Compound  Space group  Case  Functional  Remark  Result
Cs2Ge2S5  C2/c, no. 15  -  r2SCAN+rVV10  -  rms displacement along one axis at 0 K (Cs) 0.052 Å; rms displacement along one axis at 0 K (Ge) 0.046 Å; rms displacement along one axis at 0 K (S) 0.062 Å
Sc2Zn5In  Cmcm, no. 63  -  r²SCAN  -  width of hyperbolic range 0.00 eV; mean interband ε2 from 800 to 2500 nm 44
rock-salt SrS  Fm-3m  interstitial Li, in the growth that favours it most  r2SCAN+rVV10 with HSE06 band edges  -  formation energy with Fermi level at valence band top (charge +1) -2.10 eV; formation energy with Fermi level at valence band top (charge 0) 1.29 eV
YNi2Si2  I4/mmm, no. 139  -  GGA-PBEsol  -  bulk modulus 149 GPa
C18H14Te  C2/c, no. 15  -  r2SCAN+rVV10  -  distance to the next valence band 0.11 eV
Ni4Rh3  C2/m, no. 12  -  r²SCAN  -  formation energy 0.02 eV per atom
CeBe13  Fm-3c, no. 226  -  r²SCAN  -  interband ε2 (3 eV) 14; interband ε2 (5 eV) 12
Sc9In2Al  P4/mmm, no. 123  -  r²SCAN  -  calculated band gap 0.00 eV
K3Ca2SbO6  C2/m, no. 12  -  r²SCAN  -  mean Bader basin volume (K) 18.2 Å³; mean Bader basin volume (Ca) 11.9 Å³; mean Bader basin volume (Sb) 9.6 Å³; mean Bader basin volume (O) 15.6 Å³
CaPdZnSi2  I-4m2, no. 119  -  r²SCAN  -  absorption of a small sphere in water (400 to 700 nm) 15 μm²/μm³; absorption of a small sphere in water (700 to 1350 nm) 10 μm²/μm³
Mg2Al2Se5  P-3m1  Li on Mg's site  r2SCAN+rVV10 with HSE06 band edges  further charges may be stable  unpaired electrons (charge 0) 1; unpaired electrons (charge -1) 0.00
FeNbF6  P-1, no. 2  -  r2SCAN+U  -  mean spins with what they induce (Fe) 4 μB; mean spins with what they induce (Nb) 1 μB
Y3RhPd2InSn2  Amm2, no. 38  -  r²SCAN  -  permittivity at 633 nm (ε1) 7.3; permittivity at 633 nm (ε2) 18
Cs2LiInAs2  Ibam, no. 72  -  r2SCAN+rVV10  -  quadrupole coupling size (Li) 0.090 MHz; highest NQR line (Li) 0.048 MHz; field gradient Vzz (In) -1.75 ×10²¹ V/m²; field gradient's asymmetry (In) 0.54; quadrupole coupling size (In) 32.7 MHz; highest NQR line (In) 5.33 MHz
Sr6CaHf(BO3)6  R-3, no. 148  Nb_Hf  r2SCAN with HSE06 band edges  further charges may be stable  unpaired electrons (charge +1) 0.00; unpaired electrons (charge 0) 1; unpaired electrons (charge -1) 2; unpaired electrons (charge -2) 3
KMg4Sb3  P4/mmm, no. 123  -  r2SCAN+rVV10  -  energy above hull 8 meV/atom; cohesive energy 2.66 eV/atom; density 3.47 g/cm³; formation energy with spin-orbit coupling -0.584 eV/atom